Simulation summary

At the HSE06 level, S on Zn's site in zinc-blende ZnS (F-43m) shows a ZPL (h⁺ capture at q = -1) of 2.09 eV, a relaxation energy for hole capture in charge state -1 of 1.32 eV, an average vibrational quantum for hole capture by a center of charge -1 of 12 meV, a HR factor S, lower limit (h⁺ capture, charge state -1) of 105.8, a classical NMP hole-capture barrier (initial charge state -1) of 0.11 eV and an emission peak energy for radiative hole capture in charge state -1 of 0.77 eV.
According to r2SCAN+rVV10, Ni(111) on a LiYF4(112) substrate (remark: this method failed a lab check: a work of adhesion's change between two substrates) has a work of separation (WoS) of 0.600 J/m2, an effective work of adhesion min(W_sep, 2γ_metal) of 0.596 J/m2 and a contact angle (CA) of 139 degrees.